{"compound": "V3Mn3Sb2", "space_group": "R32", "method": "r2SCAN", "remark": "doubtful: a missing or small moment may come from starting with too little spin, or none", "volume of the unit cell (hexagonal axes) [Å³]": 328.6, "number of formula units Z": 3}
{"compound": "Cd2HgZnS4", "space_group": "Pm", "method": "r2SCAN", "volume of the unit cell [Å³]": 192.2, "number of formula units Z": 1}